DFT results

r2SCAN+rVV10 predicts that orthorhombic CaY₃Se₄ (Cmmm, orthorhombic) has a bulk modulus of 78 GPa.